Calculated properties

compound & symmetry & method & result \\
\hline
orthorhombic intermetallic Pd$_3$In & Fmmm, no. 69 & GGA-PBEsol & volume of the unit cell (Z = 4) 250.5 Å³; volume per atom 15.66 Å³ \\
tetragonal nickel beryllium phosphide Ni$_2$Be$_4$P & P4/mmm, no. 123 & r²SCAN & unit cell volume (7 atoms) 70.28 Å³ \\
hexagonal calcium palladium oxide CaPdO$_3$ & P6$_3$22, no. 182 & r²SCAN & cell volume V (10 atoms) 135.3 Å³ \\
cubic Hf$_3$BPb & Pm-3m, no. 221 & r²SCAN & unit cell volume (5 atoms) 97.08 Å³ \\